Computed values

Formula & Space group & System & Method & Remark & Result \\
\hline
ferroelectric orthorhombic HfO$_{2}$ & - & Sr-for-Hf substitution (SrHf) & HSE06 & shallow levels aren't counted & lowest stable charge -2 e \\
Sr$_{2}$NiPd$_{3}$Sn$_{4}$ & P$\bar{4}$m2 & - & r²SCAN & - & energy of formation -0.65 eV per atom \\
K$_{3}$Ac$_{3}$SnS$_{8}$ & R$\bar{3}$m & - & r²SCAN+rVV10 & - & energy above hull 92 meV/atom; cohesive energy 4.62 eV/atom; density 4.16 g/cm³; formation energy with spin-orbit coupling -1.797 eV/atom \\
AgCu2IrCl8 & #2 & - & HSE06 & - & sizes of the largest moments within atomic spheres (Cu) 0.60 μB \\